Calculations on cubic TiIrCoAl in F-43m (at 8 GPa) with PBEsol+DMFT yield an electronic specific heat coefficient C_el/T of 19.432 mJ/(mol K²).
With DFT (r2SCAN), we obtain for monoclinic Na2Tm2B2TeO10 in P2_1/c an isochoric heat capacity C_V at T = 50 K of 48 J/(mol K), an isochoric heat capacity C_V at T = 100 K of 129 J/(mol K), an isochoric heat capacity C_V at T = 200 K of 236 J/(mol K), an isochoric heat capacity C_V at T = 298 K of 296 J/(mol K), an isochoric heat capacity C_V at T = 600 K of 374 J/(mol K) and an isochoric heat capacity C_V at T = 1000 K of 403 J/(mol K).
With DFT (r2SCAN), we obtain for Mg3ZnO4 in Pm-3m an isochoric heat capacity C_V at T = 50 K of 8.0 J/(mol K), an isochoric heat capacity C_V at T = 100 K of 43.2 J/(mol K), an isochoric heat capacity C_V at T = 200 K of 116.8 J/(mol K), an isochoric heat capacity C_V at T = 298 K of 152.8 J/(mol K), an isochoric heat capacity C_V at T = 600 K of 186.4 J/(mol K) and an isochoric heat capacity C_V at T = 1000 K of 194.4 J/(mol K).
With DFT (r2SCAN), we obtain for rhombohedral CaMg2Cu2Ge2 in R-3m a hull distance of 28 meV atom⁻¹, a cohesive energy E_c of 3.38 eV/atom, a N(E_F) of 0.21 per eV per atom, an unenhanced Sommerfeld coefficient γ of 3.36 mJ/(mol K²) and a density of 4.62 g/cm^3.
Calculations on hexagonal YPdPt4 in P-6m2 with DFT (r2SCAN) yield a hull distance of 40 meV atom⁻¹, a cohesive energy E_c of 5.87 eV/atom, a N(E_F) of 0.67 per eV per atom, an unenhanced Sommerfeld coefficient γ of 9.42 mJ/(mol K²), a density of 15.04 g/cm^3 and a formation energy per atom including spin-orbit coupling of -0.701 eV/atom.
Calculations on cubic NdPd3S4 in Pm-3n with DFT (r2SCAN) yield a S_vib(50 K) of 30.4 J/(mol K), a S_vib(100 K) of 87.2 J/(mol K), a S_vib(200 K) of 184.8 J/(mol K), a S_vib(298 K) of 254.4 J/(mol K), a S_vib(600 K) of 387.2 J/(mol K) and a S_vib(1000 K) of 487.2 J/(mol K).
With PBEsol+DMFT, we obtain for tetragonal TiTaNiGa5 in P4/mmm (on the lattice of TiTaNiAl5) an electronic specific heat coefficient C_el/T of 25.192 mJ/(mol K²).
With first-order quasi-harmonic phonons in HSE06 (with r2SCAN's k-mesh correction), we obtain for GaAlF6 in R-3 an α_L (directional avg., 300 K, HSE06) of 21.4 10⁻⁶/K, an average Grüneisen parameter at 300 K (HSE06) of 0.74, a thermal pressure coefficient γ_V at 300 K calculated with HSE06 of 2.02 MPa/K, a Reuss bound on the bulk modulus at 300 K calculated with the HSE06 hybrid functional of 31.2 GPa, a C_p(300 K) from HSE06 of 159.2 J/(mol K) and a HSE06 equilibrium volume at 300 K with phonon contributions of 12.07 Å³/atom.